BaAg2In [P63/mmc] by r²SCAN (remark: metallic, and in good metals electrons carry most of the heat) -> Pugh ratio (K/G) 2.23, speed of longitudinal sound waves 3.08 km/s, transverse speed of sound 1.63 km/s, Debye-averaged speed of sound 1.82 km/s, TD 177 K, κL,min 0.37 W/mK